non-crystalline Si₀.₇₉C₀.₂₁ (2.414 g/cc) by r2SCAN+rVV10 (remark: a learned potential made the glass) -> Young's modulus (Y) 136.933 GPa, bond length averaged over all bonds 2.191 angstrom, formation energy E_f 0.255 eV/atom, pressure (p) -3.788 GPa
non-crystalline Si-N (10 at.% N, balance Si, 2.263 g/cc) by r2SCAN+rVV10 (remark: a learned potential made the glass) -> Young's modulus (Y) 117.918 GPa, bond length averaged over all bonds 2.287 angstrom, formation energy E_f 0.099 eV/atom, pressure (p) -2.813 GPa